Computed values

GGA-PBEsol gives Cd2SSe in #186 a heat of formation of -0.59 eV/atom.